r2SCAN+U+rVV10 gives Ni(OH)$_3$ in No. 5 a cell volume of 204.4 Å³, a number of formula units Z of 4 and a volume per atom of 7.300 Å³.

r2SCAN+rVV10 predicts that InPo in Pm-3m has a cell volume of 60.78 Å³ and a number of atoms in the cell of 2.

r2SCAN+rVV10 gives SnMo$_3$Se$_2$Te$_6$ in No. 156 a conventional cell volume of 309.7 Å³ and a number of formula units Z of 1.

PBEsol predicts that β-Zr has a cell volume (2 atoms) of 43.70 Å³.

r2SCAN gives CoNiAl2 in P4/mmm a volume of the unit cell (4 atoms) of 46.02 Å³.

MACE-MPA-0 (machine-learned potential) gives CsHO in No. 36 a unit cell volume (Z = 4) of 244.1 Å³.

r2SCAN predicts that Zr$_4$Fe$_6$RuAl in No. 164 has a unit-cell volume of 184.1 Å³, a number of formula units Z of 1 and a volume per atom of 15.34 Å³.

r2SCAN predicts that Ta$_4$RhSn in No. 97 has a volume of the unit cell (Z = 2) of 218.1 Å³ and a volume per atom of 18.18 Å³.

r2SCAN gives LiRu$_2$B$_2$ in No. 141 a unit cell volume (Z = 4) of 197.6 Å³.

r2SCAN+rVV10 predicts that BiO(NO3) in Cm has a conventional cell volume (12 atoms) of 153.1 Å³.

HSE06 predicts that ordered In$_{0.5}$Al$_{1.5}$O$_3$ in No. 8 has a cell volume of 210.4 Å³, a number of atoms in the cell of 20 and a volume per atom of 10.52 Å³.

AM05 predicts that SnPtO$_4$ in No. 65 has a unit cell volume of 140.7 Å³ and a number of atoms in the cell of 12.